Computed values

K2TlAlO4 (I-4) was studied in r2SCAN, where its per-atom electron population of the occupied K(3p) states equals 6.0, its occupied K 3p band center relative to the valence band maximum equals -11.81 eV, its per-atom electron population of the occupied Tl(6s) states equals 0.8, its occupied Tl 6s band center relative to the valence band maximum equals -5.07 eV, its per-atom electron population of the occupied Tl(6p) states equals 0.8 and its occupied Tl 6p band center relative to the valence band maximum equals -2.17 eV. NaAgMgF4 (Imma) was studied in r2SCAN, where its Vzz(Mg) equals -1.35 ×10²¹ V/m², its asymmetry parameter of the electric field gradient at Mg equals 0.82, its magnitude of the Mg quadrupole coupling constant equals 6.50 MHz and its highest-frequency Mg NQR line equals 1.77 MHz.